Crystal; Symmetry; Method; E_C − E_F at the n-type doping limit [eV]; p-type Fermi-level pinning energy above the valence-band maximum [eV]
Cu2InBSe4; I-4; the study of doping limits (r2SCAN+rVV10, against HSE06's band edges); 1.108; -0.29